First-principles data

Crystal & Space group & Case & Theory & Remark & Result \\
\hline
K$_2$Na(CO$_3$)(HCO$_3$)·2H$_2$O & Pnma & - & r²SCAN+rVV10 & - & main component V$_{zz}$ of the EFG tensor at K -1.74 ×10²¹ V/m²; quadrupole asymmetry parameter for potassium 0.75; K quadrupolar coupling magnitude 2.53 MHz; position of the highest-frequency peak in the potassium NQR spectrum 1.38 MHz; main component V$_{zz}$ of the EFG tensor at Na 1.90 ×10²¹ V/m²; quadrupole asymmetry parameter for sodium 0.40 \\
Zr$_3$Hf$_2$TiGe$_2$P & Amm2 & - & DFT (r2SCAN) & - & formation energy -0.96 eV per atom \\
Nb(110)/ThSiO$_4$(110) & - & - & r²SCAN+rVV10 with HSE06 band edges & this method failed a lab check: a barrier's change between two metals on one substrate & n-type Schottky barrier height 1.82 eV; p-type Schottky barrier height 4.98 eV \\
C$_{10}$H$_{16}$Ag$_2$Br$_4$N$_4$ & P2$_1$/c & - & r²SCAN+rVV10 & - & rigidity modulus 5.5 GPa; Young's modulus E 14.9 GPa; Poisson ratio 0.35; density 2.77 g cm⁻³; B 15.9 GPa; A$_U$ 0.81 \\
kutnahorite (CaMn(CO$_3$)$_2$) & - & face: (1 0 0) & r²SCAN+U, with faces that a learned potential relaxed and DFT didn't & - & energy of formation of a 5 nm nanocrystal based on surface slabs optimised with an ML potential instead of DFT -2.127 eV per atom \\
Pd2PtSb & P4/mmm & - & DFT (r2SCAN) & metallic, and in good metals electrons carry most of the heat & Pugh's ductility index (B/G) 5.12; longitudinal sound velocity v$_L$ 4.06 km s⁻¹; S-wave velocity V$_S$ 1.60 km s⁻¹; average sound velocity 1.81 km s⁻¹; θ$_D$ 212 K; lower limit of lattice thermal conductivity 0.63 W/(m K) \\
Gd5Si3 on Si(111), with segregated Al & - & - & DFT (r2SCAN) & - & interfacial energy -0.11 J m-2 \\
MnW$_5$Si$_2$ & P$\bar{4}$m2 & - & DFT-PBEsol & - & formation energy -0.11 eV per atom \\